Formula; Symmetry; Functional; Result
monoclinic RbNpS₂O₈; P2₁/c, no. 14; r2SCAN+U; "electric field gradient Vzz at Rb 1.42 ×10²¹ V/m²; EFG asymmetry parameter η at the Rb site 0.81; Rb quadrupolar coupling magnitude 4.57 MHz; highest-frequency Rb NQR line 2.52 MHz"
Y5Pd4Pt; P4/mmm; r²SCAN; density of electronic states at εF 0.54 per eV per atom